crystal & space group & method & result \\
\hline
K3CaPu2O9 & Cm & r2SCAN+U & potassium 3p occupation number per atom 6.0; centre of gravity of the occupied K 3p states with respect to the top of the valence band -12.34 eV; plutonium 6d occupation number per atom 1.6; centre of gravity of the occupied Pu 6d states with respect to the top of the valence band -3.69 eV; plutonium 5f occupation number per atom 4.7; centre of gravity of the occupied Pu 5f states with respect to the top of the valence band -2.46 eV \\
Mn5W(PO4)6 & P1 & r2SCAN+U & oxygen 2p occupation number per atom 5.1; centre of gravity of the occupied O 2p states with respect to the top of the valence band -4.56 eV \\
La6MnSn2S14 & P3 & r2SCAN & lanthanum 5d occupation number per atom 1.7; lanthanum 4f occupation number per atom 0.2; centre of gravity of the occupied La 4f states with respect to the top of the valence band -1.88 eV; manganese 3d occupation number per atom 5.3; centre of gravity of the occupied Mn 3d states with respect to the top of the valence band -2.61 eV; tin 5s occupation number per atom 1.1 \\
Li2BaGeTeSe3 & Cm & r2SCAN+rVV10 & barium 5p occupation number per atom 6.0; centre of gravity of the occupied Ba 5p states with respect to the top of the valence band -12.61 eV; germanium 4s occupation number per atom 1.3; centre of gravity of the occupied Ge 4s states with respect to the top of the valence band -9.33 eV; germanium 4p occupation number per atom 2.3; tellurium 5s occupation number per atom 1.8 \\